Calculated properties

[r2SCAN] Mo2Ni3Ge [R-3m]: magnetic moment per atom = 0.2 Bohr magnetons per atom
[HSE06] C6H6Cl6FeO9Ru2 [P-1, No. 2], under 1 GPa pressure: magnetic moment per atom = 0.1 Bohr magnetons per atom
[HSE06] Sc2SeS2 [Immm]: magnetic moment per atom = 0.0 Bohr magnetons per atom
[r2SCAN] FeCoGe2 [P-3m1, No. 164]: magnetic moment per atom = 0.0 Bohr magnetons per atom